DFT results

Q: What does PBEsol+DMFT give for Zr₆IrCo (I4/mmm) (constrained to the Ti₆IrCo lattice)?
A: The electronic heat capacity coefficient γ is 21.304 mJ/(mol K²).